Calculated properties

Zn0.938Pt0.062O [P63mc], random alloy
functional: r2SCAN
remark: The cell didn't keep the structure that is given, since its atoms moved up to 1.2 Å from their sites, so its values are those of a distorted form
mean bond length dav(Zn–O): 1.98 Å
mean bond length dav(Pt–O): 2.11 Å